Computed values

trigonal CuCo (space group P3m1) was studied in TM, where its magnetic moment per formula unit equals 1.62 μB.

Within r²SCAN, orthorhombic NbTa16Al7O48 (space group Fmmm) is found to have a magnetic moment per formula unit of 4.00 μB.

Within GGA-PBEsol, orthorhombic Ce4Se3O4 (space group Amm2) is found to have a magnetic moment per formula unit of 2.02 μB.

antiperovskite tetracobalt nitride was studied in PW91, where its magnetic moment per formula unit equals 6.21 μB.

Within r²SCAN, orthorhombic Al2Zn2HgNb2Si2 (space group Amm2) is found to have a magnetic moment per formula unit of 0.00 μB.

monoclinic IrScCa2O6 (space group C2/m) was studied in r²SCAN, where its magnetic moment per formula unit equals 2.0 μB.

ScBe2 (space group P63/mmc) was studied in rev-vdW-DF2, where its magnetic moment per formula unit equals 0.00 μB.

Within r²SCAN, tetragonal Ni2CoHf2MgSb3 (space group I-4m2) is found to have a magnetic moment per formula unit of 0.00 μB.

Within vdW-DF3-opt2, orthorhombic Sb2Te2S (space group Pnma) is found to have a magnetic moment per formula unit of 0.00 μB.

Within r2SCAN+U, Mn2V3W(PO4)6 (space group P1) is found to have a magnetic moment per formula unit of 0.00 μB.

monoclinic VCs4O4 (space group C2/c) was studied in r²SCAN (remark: another spin order may be lower), where its magnetic moment per formula unit equals 1.00 μB.

Within r²SCAN, orthorhombic Ag2La (space group Imma) is found to have a magnetic moment per formula unit of 0.00 μB.

Within GGA-PBE, monoclinic ThK2O3 (space group C2/c) is found to have a magnetic moment per formula unit of 0.00 μB.

Mg2Zr (space group I4/mmm) was studied in r²SCAN, where its magnetic moment per formula unit equals 0.00 μB.

hexagonal yttrium monoaluminate was studied in r2SCAN+rVV10, where its magnetic moment per formula unit equals 0.00 μB.

trigonal ScCa2S3 (space group P-3m1) was studied in r²SCAN, where its magnetic moment per formula unit equals 0.00 μB.

Within r²SCAN, orthorhombic In5Au3La2 (space group Cmc21) is found to have a magnetic moment per formula unit of 0.00 μB.

Within PBE+U, CaCoNbO5 (space group C2/c) is found to have a magnetic moment per formula unit of 0.00 μB.

RbCdCl3 (space group Pnma) was studied in GGA-PBE, where its magnetic moment per formula unit equals 0.00 μB.

Within HSE, Fe3Ga2 (space group R-3m) is found to have a magnetic moment per formula unit of 7.99 μB.

Within r²SCAN, hexagonal CuRb3C4 (space group P63/mmc) is found to have a magnetic moment per formula unit of 0.00 μB.

Within r2SCAN+rVV10, orthorhombic Cd2SbI (space group Pna21) is found to have a magnetic moment per formula unit of 0.00 μB.

La3Ni3Ga (space group Cmcm) was studied in r²SCAN, where its magnetic moment per formula unit equals 0.00 μB.

trigonal LiBF4 (lithium borofluoride) (space group P31) was studied in r²SCAN, where its magnetic moment per formula unit equals 0.00 μB.